Simulation summary

* CsRaSe₄V (P2₁/m, No. 11): r2SCAN+rVV10 convex hull distance ΔE_hull 0.0 meV per atom, energy of cohesion 4.07 eV/atom, mass density 5.13 g/cm^3, formation energy E_f calculated with spin–orbit coupling (SOC) -1.468 eV/atom
* CrNaO₄Ti (Imma, No. 74): r2SCAN+U largest on-site spin moment (sphere-integrated) 2.47 μB, energy change from the most favourable altermagnetic order to the most favourable competing order -3.6 meV per magnetic atom
* Bi₂Hf₃Ni₄Sb₂ (I4̄2m, No. 121): r2SCAN bandgap pressure coefficient αP 11.5 meV/GPa, calculated volume deformation potential of the band gap aV -1.31 eV, calculated hydrostatic deformation potential of the lowest direct gap (dE/d ln V) -1.18 eV, inverse volume compressibility 114 GPa
* Cu3WO6 (Pa-3), neutral O vacancy: r2SCAN change in total supercell magnetisation on introducing a vacancy 2 μB
* Ga₂Se₃ (I4₁md, No. 109): r2SCANh (remark: without LO-TO splitting) ω_max(Γ) 309 cm-1
* Pt5Cu6Zn (Immm): vdW-DF3-opt2 average DOS within approximately ±0.4 eV of the Fermi level 0.630 states/eV per atom
* Ba₂S₄Ti (P2₁/m, No. 11), Cl atom occupying a S lattice site (Cl_S), site multiplicity 2, Wyckoff letter e, coordinates 0.63 0.25 0.95: r2SCAN+rVV10 with HSE06 band edges (remark: further charges may be stable) full width at half maximum of the emission band at room temperature for hole capture at charge 0 0.42 eV
* Ga₂MgSe₂Te₂ (P1, No. 1): r2SCAN+rVV10 and r2SCAN (remark: signs depend on the cell's orientation) piezoelectric stress constant (e11) 0.06 C/m2, piezoelectric stress constant (e12) 0.00 C/m2, piezoelectric stress constant (e13) 0.03 C/m2, piezoelectric stress constant (e14) -0.08 C/m2, piezoelectric stress constant (e15) 0.01 C/m2, piezoelectric stress constant (e16) 0.01 C/m2
* CrF3 (P4/mbm): r2SCAN+SOC orbital moment μL of Cr for spins parallel to the c axis -0.028 μB, orbital magnetic moment of chromium with spins along the a axis -0.028 μB
* CoTi₂V (P4/mmm, No. 123): r2SCAN+SOC orbital moment μL of Ti for spins parallel to the c axis -0.006 μB, orbital moment μL of V for spins parallel to the c axis -0.019 μB, orbital moment μL of Co for spins parallel to the c axis 0.040 μB, orbital magnetic moment of titanium with spins along the a axis -0.005 μB, orbital magnetic moment of vanadium with spins along the a axis -0.019 μB, orbital magnetic moment of cobalt with spins along the a axis 0.038 μB
* GeS₂ (P4₂/nmc, No. 137), F atom occupying a S lattice site (F_S): r2SCAN+rVV10 with HSE06 band edges zero-phonon line (ZPL) for hole capture at q = -1 1.35 eV, lattice relaxation energy for hole capture by the -1 charge state 0.54 eV, average phonon energy for hole capture in charge state -1 25 meV, Huang–Rhys factor (lower bound) for hole capture in the -1 charge state 21.6, classical energy barrier for hole capture by multiphonon emission at charge -1 0.31 eV, photoluminescence peak energy for radiative recombination of a valence-band hole with the defect in charge state -1 0.82 eV
* Pt₂ScSi₂ (C2/m, No. 12): r2SCAN bare plasma frequency ωpl 4.66 eV, rms Fermi velocity ⟨v_F²⟩^(1/2) 6.63 ×10⁵ m/s, bulk resistivity × electron mean free path 16.0 ×10⁻¹⁶ Ω m², minimum plasma frequency 4.08 eV, maximum Drude plasma frequency 5.58 eV, electrical resistivity times electron mean free path (ρ·λ) for transport along the best axis 11.1 ×10⁻¹⁶ Ω m²